DFT results

r²SCAN+U shifted to the HSE06 gap predicts that LiMgWF₆ (space group P3̄1c) has a direct absorption onset at α = 1 μm⁻¹ of 4.92 eV, a theoretical absorption onset energy minus bandgap of 1.03 eV, a direct absorption onset at α = 10 μm⁻¹ of 8.11 eV, a direct optical absorption coefficient α at λ = 589 nm of 0.00 per μm and an ideal solar cell efficiency for a 0.5 μm thick absorber with direct absorption only of 0.0 %.
r²SCAN+rVV10 shifted to the HSE06 gap gives C7H7BO3 (space group Cc) a direct absorption onset at α = 1 μm⁻¹ of 3.74 eV, a theoretical absorption onset energy minus bandgap of 0.03 eV, a direct absorption onset at α = 10 μm⁻¹ of 3.84 eV, a direct optical absorption coefficient α at λ = 589 nm of 0.00 per μm and an ideal solar cell efficiency for a 0.5 μm thick absorber with direct absorption only of 0.4 %.
r²SCAN shifted to the HSE06 gap predicts that KTl₃Cr₂O₈ (space group P3̄m1) has a direct absorption onset at α = 1 μm⁻¹ of 3.48 eV, a theoretical absorption onset energy minus bandgap of 0.15 eV, a direct absorption onset at α = 10 μm⁻¹ of 3.67 eV, a direct optical absorption coefficient α at λ = 589 nm of 0.00 per μm and an ideal solar cell efficiency for a 0.5 μm thick absorber with direct absorption only of 1.3 %.
r²SCAN shifted to the HSE06 gap gives calcium metasilicate (CaSiO₃) (space group P2₁/c) a direct absorption onset at α = 1 μm⁻¹ of 7.20 eV, a theoretical absorption onset energy minus bandgap of 0.46 eV, a direct absorption onset at α = 10 μm⁻¹ of 8.18 eV, a direct optical absorption coefficient α at λ = 589 nm of 0.00 per μm and an ideal solar cell efficiency for a 0.5 μm thick absorber with direct absorption only of 0.0 %.